Computed values

Formula	Symmetry	Theory	Density of states at the Fermi level [per eV per atom]
Ba3Ru2O7	Cmmm	r²SCAN+rVV10	0.17